According to HSE06, Er7IrI12 (R-3) has a unit cell volume (hexagonal axes, Z = 3) of 2281 Å³. According to vdW-DF3-opt1, Cd3Zn2SSe4 (R3m, no. 160) has a unit cell volume (hexagonal axes) of 760.2 Å³ and a number of atoms in the cell of 30. At the PBEsol level, lutetium niobate (P-4m2, no. 115) shows a unit cell volume of 66.18 Å³ and a number of atoms in the cell of 6. According to r²SCAN, V2SiO5 (I41/amd, no. 141) has a unit cell volume of 357.1 Å³, a number of atoms in the cell of 32 and a volume per atom of 11.16 Å³. According to r²SCAN, Ta2NbPO10 (Pm, no. 6) has a unit cell volume of 181.7 Å³ and a number of atoms in the cell of 14. At the HISS level, CuGeAs2 (I-42d, no. 122) shows a unit cell volume (Z = 4) of 337.8 Å³. According to PBE, Rb2ScBr3Cl2 (Fmm2) has a unit cell volume of 1320 Å³ and a number of atoms in the cell of 32. At the r²SCAN level, rocksalt indium nitride (Fm-3m, no. 225) shows a unit cell volume of 101.0 Å³, a number of atoms in the cell of 8 and a volume per atom of 12.62 Å³. At the PET-OMAD-S (machine-learned potential) level, Ti4NiPt3Ge4 (P-43m, no. 215) shows a unit cell volume of 199.6 Å³ and a number of formula units Z of 1. At the optB88-vdW level, auricupride (Cu3Au) shows a unit cell volume of 54.12 Å³ and a number of atoms in the cell of 4. At the r²SCAN level, TaWRu (Amm2, no. 38) shows a unit cell volume of 190.0 Å³, a number of atoms in the cell of 12 and a volume per atom of 15.84 Å³. According to LDA, K4Li3AgSe4 (I-42m) has a unit cell volume of 547.9 Å³ and a number of formula units Z of 2. At the r²SCAN level, TiPN3 (Cmc21, no. 36) shows a unit cell volume (20 atoms) of 224.4 Å³. According to r2SCAN+rVV10, ZnInSbTe (R3m, no. 160) has a unit cell volume (hexagonal axes, Z = 3) of 380.2 Å³. According to r2SCAN+D4, InAl3B2As6 (P3m1, no. 156) has a unit cell volume of 244.8 Å³ and a number of atoms in the cell of 12. According to SevenNet-0+D3(BJ) (machine-learned potential), C3I3N3 (R-3c) has a unit cell volume (hexagonal axes, Z = 6) of 1077 Å³. At the PBE level, rock-salt YSb (Fm-3m) shows a unit cell volume (Z = 4) of 238.3 Å³. At the MS1 level, B2 PtAl shows a unit cell volume of 28.50 Å³ and a number of atoms in the cell of 2. According to r2SCAN+D4, monoclinic gallium(III) sulfide has a unit cell volume (20 atoms) of 429.2 Å³. At the BLYP level, PdAu (R-3m, no. 166) shows a unit cell volume (hexagonal axes) of 106.4 Å³ and a number of formula units Z of 3. At the r²SCAN level, MgAs2O4 (P42/mbc) shows a unit cell volume (28 atoms) of 392.0 Å³ and a volume per atom of 14.00 Å³. According to r²SCAN, Lu5Ni2In4 (Pbam) has a unit cell volume of 479.2 Å³, a number of formula units Z of 2 and a volume per atom of 21.78 Å³. According to optPBE-vdW, Ni5Si2 (C2/c) has a unit cell volume of 317.8 Å³ and a number of atoms in the cell of 28. According to rev-vdW-DF2, zinc aluminum selenide (R-3m, no. 166) has a unit cell volume (hexagonal axes, Z = 3) of 498.2 Å³. According to r2SCAN+rVV10, cadmium orthosilicate (R-3, no. 148) has a unit cell volume (hexagonal axes, 126 atoms) of 1725 Å³. At the PBEsol level, Hf3TiCN3 (P4mm, no. 99) shows a unit cell volume (Z = 1) of 89.43 Å³. At the PBEsol level, LaBiAl2O6 (P-3m1, no. 164) shows a unit cell volume (10 atoms) of 131.0 Å³ and a volume per atom of 13.10 Å³. At the LDA level, K2PbP3 (R-3m, no. 166) shows a unit cell volume (hexagonal axes) of 408.2 Å³ and a number of atoms in the cell of 18. At the rSCAN level, Ta2NbAl6 (C222, no. 21) shows a unit cell volume (Z = 2) of 300.3 Å³. According to HSE06, Cd5Al2Te8 (I-4m2, no. 119) has a unit cell volume (Z = 2) of 1021 Å³. At the r²SCAN level, Y2ZrNbN4 (P2/m) shows a unit cell volume (Z = 1) of 101.6 Å³. According to r²SCAN, Li13Pd10H13 (Pmmm) has a unit cell volume of 371.9 Å³ and a number of atoms in the cell of 36.